r²SCAN predicts that AgMnCaP [#129] has a largest spin moment within a sphere of 3.45 μB.
r²SCAN gives tau-MnAl [P4/mmm] a largest spin moment within a sphere of 3.16 μB. Measurements on MnAl (τ, P4/mmm) find an ordered moment of 1.94 μB (for Mn).